Simulation summary

Crystal  Space group  Functional  Result
GeSiSe$_3$  P$\bar{3}$1m  r2SCAN+rVV10  unscreened plasma energy of free electrons 2.45 eV; least unscreened plasma energy over polarisations 2.07 eV; lowest plasmon 0.92 eV; width of clear window above plasmon 0.00 eV; sunlight absorbed by an opaque piece 68 %; daylight through a 10 nm film 45 %
Fe$_5$Rh$_3$  Cmmm  r2SCAN meta-GGA  unscreened plasma energy of free electrons 4.83 eV; lowest plasmon 8.65 eV; sunlight absorbed by an opaque piece 40 %; daylight through a 10 nm film 18 %; width of hyperbolic range 0.00 eV; mean interband ε2 from 800 to 2500 nm 40